{"formula": "CsTl2Fe3O6", "sg": "P21", "case": "transition: Néel", "xc": "HSE06 fit to orders", "Weiss temperature θ from exchange constants fitted to HSE06 spin-configuration energies [K]": -1420}